First-principles data

Q: What does r²SCAN give for BaAg<sub>2</sub>Si<sub>2</sub> (space group P4/nmm)?
A: The unscreened plasma energy of free electrons is 5.02 eV, the least unscreened plasma energy over polarisations is 3.60 eV, the lowest plasmon is 11.82 eV, the plasmonic quality −ε1/ε2 at 633 nm is 0.67, the sunlight absorbed by an opaque piece is 39 % and the daylight through a 10 nm film is 48 %.

Task: estimate the r²SCAN result for CaLaY<sub>2</sub>S<sub>4</sub> (space group P2/m).
Answer: absorption of a small sphere in water (400 to 700 nm) 47 μm²/μm³ and absorption of a small sphere in water (700 to 1350 nm) 11 μm²/μm³

Task: estimate the r²SCAN result for Ca<sub>5</sub>Mg<sub>3</sub> (space group Cmmm).
Answer: elastic constant (C44) 5.5 GPa, elastic constant (C55) 24.7 GPa and elastic constant (C66) 22.5 GPa

Q: What does r2SCAN+rVV10 give for BaAs<sub>2</sub>S<sub>4</sub> (space group Cc)?
A: The mean electron mass is 0.92 m_e.

Q: What does r²SCAN give for Mg<sub>14</sub>ZnCoO<sub>16</sub> (space group Pmmm)?
A: The mean field temperature is 185 K, the Curie Weiss temperature is -173 K, the magnon bandwidth is 33 meV, the fastest magnon speed is 21 km/s and the slowest magnon speed is 0.45 km/s.

Task: estimate the r²SCAN result for MgMnSc<sub>4</sub>S<sub>8</sub> (space group R3m).
Answer: shear modulus 24.6 GPa, Young's modulus 66.5 GPa, Poisson ratio 0.35, density 2.82 g/cm³, hydrostatic bulk modulus 75.4 GPa and universal anisotropy index 0.90

Task: estimate the r2SCAN+rVV10 result for C20H14CuN10O14S4 (space group P-1).
Answer: elastic constant (C45) 0.6 GPa, elastic constant (C46) -2.2 GPa and elastic constant (C56) -3.1 GPa

Task: estimate the PET-OMat-S (machine-learned potential) result for HfTaO<sub>4</sub> (space group I4<sub>1</sub>md) (remark: without LO-TO splitting).
Answer: top optical phonon 657 cm-1

Task: estimate the r2SCAN+rVV10 with HSE06 band edges result for a gallium vacancy defect in Sr<sub>2</sub>GaSiP (space group P2<sub>1</sub>/m) (growth conditions most conducive to defect formation).
Answer: formation energy with Fermi level in mid gap 0.49 eV

Task: estimate the r²SCAN result for Rb3Cu8S6 (space group C2/m).
Answer: permittivity at 633 nm (ε1) 6.9 and permittivity at 633 nm (ε2) 1.6

Task: estimate the SevenNet-l3i5 (machine-learned potential) result for ordered Sc<sub>2</sub>Zr<sub>0.5</sub>Ti<sub>0.5</sub>O (space group P-3m1) (superlattice period 2 + 2) (remark: doubtful: it relaxed to a cell whose proportions differ from the given one's by over 8%).
Answer: bulk modulus 96 GPa

Task: estimate the r2SCAN with HSE06 band edges result for a scandium-on-zinc antisite defect in ZnSc<sub>2</sub>S<sub>4</sub> (space group Fd-3m).
Answer: transition level above valence band (+1/0) 1.55 eV and transition level below conduction band (+1/0) 0.02 eV

Q: What does HSE06 give for Ni<sub>2</sub>Al (space group Cmc2<sub>1</sub>) (at a pressure of 2.5 GPa)?
A: The calculated band gap is 0.0 eV.

Task: estimate the r²SCAN result for lithium hexathiohypodiphosphate (space group P-3m1).
Answer: energy above hull 0.0 meV/atom, cohesive energy 3.59 eV/atom and density 2.21 g/cm³

Task: estimate the r²SCAN result for LaCuGa<sub>2</sub>Al<sub>4</sub> (space group P4/mmm).
Answer: states at the Fermi level per eV per atom of its element (La 5d) 0.28, states at the Fermi level per eV per atom of its element (La 4f) 0.13, states at the Fermi level per eV per atom of its element (Cu 3d) 0.057, states at the Fermi level per eV per atom of its element (Ga 4s) 0.042, states at the Fermi level per eV per atom of its element (Ga 4p) 0.17 and states at the Fermi level per eV per atom of its element (Al 3p) 0.13

Q: What does r²SCAN give for La<sub>3</sub>Mg<sub>7</sub>Rh<sub>4</sub> (space group C2/m)?
A: The plasma frequency is 3.05 eV, the rms Fermi velocity is 4.06 ×10⁵ m/s, the resistivity times mean free path is 23.0 ×10⁻¹⁶ Ω m², the lowest plasma frequency is 2.53 eV, the highest plasma frequency is 3.46 eV and the resistivity times mean free path along best axis is 17.9 ×10⁻¹⁶ Ω m².

Q: What does r2SCAN + spin-orbit coupling give for electrons in Sr2ZnSbP (space group Cmc21) (remark: The undoped crystal's own electrons and holes change the coefficient by 10 μV/K or more up to 10¹⁹ per cm³ at 600 K and up to 10¹⁹ at 900 K, and the second set's often at heavier doping and lower temperature too. Those values, of which some even have their sign reversed, hang on the gap, and on giving electrons and holes the same relaxation time. r2SCAN usually makes a gap too narrow. HSE06 gives these bands a gap of 0.62 eV)?
A: The Seebeck coefficient at 600 K (doping 1e+18 per cm³) is -36 μV/K, the Seebeck coefficient at 600 K (doping 1e+19 per cm³) is -340 μV/K, the Seebeck coefficient at 600 K (doping 1e+20 per cm³) is -171 μV/K and the Seebeck coefficient at 600 K (doping 1e+21 per cm³) is -35 μV/K.

Q: What does r²SCAN give for LaAu<sub>4</sub>Ga (space group Cmcm)?
A: The electrons per atom (filled shells, Ga 4s) is 1.3, the band centre from the Fermi level (filled shells, Ga 4s) is -6.74 eV, the electrons per atom (filled shells, Ga 4p) is 2.4 and the band centre from the Fermi level (filled shells, Ga 4p) is -3.51 eV.

Q: What does DD-RSH-CAM give for zirconium on the lutetium site in sodium lutetium sulfide (space group R-3m) (remark: further charges may be stable)?
A: The transition level above valence band (+1/0) is 2.93 eV, the transition level below conduction band (+1/0) is 1.08 eV, the transition level above valence band (0/-1) is 3.67 eV and the transition level below conduction band (0/-1) is 0.33 eV.

Q: What does r²SCAN give for YPd<sub>6</sub>Cu<sub>6</sub> (space group Immm)?
A: The bulk modulus is 159 GPa.

Q: What does r2SCAN+rVV10 give for amorphous Hf46Al26La15Zr13 oxide (remark: a learned potential made the glass)?
A: The density is 7.10 g/cm³.

Q: What does r2SCAN+rVV10 give for YbPdBi (space group F-43m)?
A: The electrons per atom (filled shells, Yb 5d) is 1.9, the electrons per atom (filled shells, Yb 4f) is 13.5, the band centre from the Fermi level (filled shells, Yb 4f) is -0.89 eV, the electrons per atom (filled shells, Pd 4d) is 9.4, the band centre from the Fermi level (filled shells, Pd 4d) is -2.92 eV and the electrons per atom (filled shells, Bi 6s) is 1.5.

Q: What does PBEsol+SOC give for CsPbCO<sub>3</sub>F (space group P-6m2) (+1.5% biaxial strain in (0001), no Poisson relaxation)?
A: The lowest optical phonon at the zone centre (negative if imaginary) is -91.51 cm⁻¹.

Task: estimate the r2SCAN+U result for FeGaSbO<sub>6</sub> (space group C2/c).
Answer: effective density of valence states at 300 K 1e+20 per cm³, distance to the next valence band of its spin 0.02 eV and distance to the valence top of the other spin 0.06 eV

Q: What does r²SCAN give for ordered ScIn<sub>0.75</sub>Al<sub>0.25</sub> (space group P4/mmm)?
A: The elastic constant (C11) is 108 GPa, the elastic constant (C12) is 53.5 GPa, the elastic constant (C13) is 57.8 GPa, the elastic constant (C33) is 116 GPa, the elastic constant (C44) is 66.1 GPa and the elastic constant (C66) is 54.2 GPa.

Q: What does r²SCAN give for Co<sub>2</sub>Zn<sub>2</sub>Ge (space group P-3m1) (remark: without LO-TO splitting)?
A: The top optical phonon is 292 cm-1.

Task: estimate the r²SCAN result for Ba<sub>4</sub>Ni<sub>3</sub>C<sub>5</sub> (space group C2/m) (remark: metallic, and in good metals electrons carry most of the heat).
Answer: bulk over shear modulus 3.31, longitudinal sound speed 3.91 km/s, transverse sound speed 1.82 km/s, mean sound speed 2.04 km/s, Debye temperature 224 K and minimum lattice thermal conductivity 0.57 W/(m K)

Q: What does r²SCAN give for Sr<sub>3</sub>Rh<sub>3</sub>P (space group C2/m)?
A: The reflectance (450 nm) is 46 %, the reflectance (550 nm) is 47 %, the reflectance (633 nm) is 46 % and the reflectance (650 nm) is 46 %.

Q: What does r2SCAN+rVV10 give for Tl<sub>2</sub>ZrBr<sub>4</sub>Cl<sub>2</sub> (space group C2/m)?
A: The electrons per atom (filled shells, Tl 6s) is 2.0, the band centre from the valence band top (filled shells, Tl 6s) is -3.10 eV, the electrons per atom (filled shells, Tl 6p) is 0.7, the electrons per atom (filled shells, Zr 4d) is 2.5, the electrons per atom (filled shells, Br 4p) is 5.3 and the band centre from the valence band top (filled shells, Br 4p) is -1.35 eV.

Q: What does r²SCAN give for Ba<sub>3</sub>Y<sub>2</sub>WO<sub>9</sub> (space group P-3m1)?
A: The electron mass (in the ab plane) is 1.0 m_e and the electron mass (along c) is 1.6 m_e.

Task: estimate the r²SCAN result for MgCr<sub>2</sub>HfS<sub>6</sub> (space group R3).
Answer: quadrupole coupling size (Hf) 229 MHz and highest NQR line (Hf) 49.0 MHz

Task: estimate the MACE-MPA-0 (machine-learned potential) result for ordered W<sub>2</sub>SnTe<sub>3.5</sub>S<sub>0.5</sub>Se<sub>2</sub> (space group P1) (remark: doubtful: it includes the strain energy of another functional's geometry).
Answer: energy of mixing from W2SnS4Se2 and W2SnTe4Se2 in the Cm structure 20.01 meV/atom